DFT results

At the r²SCAN level, GaCo2MnC (P4/mmm) shows a states at the Fermi level per eV per atom of its element (Mn 3d) of 0.52, a states at the Fermi level per eV per atom of its element (Co 3d) of 0.59, a states at the Fermi level per eV per atom of its element (Ga 4s) of 0.035, a states at the Fermi level per eV per atom of its element (Ga 4p) of 0.13 and a states at the Fermi level per eV per atom of its element (C 2p) of 0.097.
According to r²SCAN+rVV10, Ag3Te2 (P-421m) has a states at the Fermi level per eV per atom of its element (Ag 4d) of 0.26, a states at the Fermi level per eV per atom of its element (Te 5s) of 0.010 and a states at the Fermi level per eV per atom of its element (Te 5p) of 1.38.